1. Cs<sub>2</sub>RbTl<sub>3</sub>I<sub>6</sub> (cesium rubidium thallium iodide) (C2/m, monoclinic): r2SCAN+rVV10 Rb quadrupolar coupling magnitude 4.40 MHz, highest-frequency Rb NQR line 2.22 MHz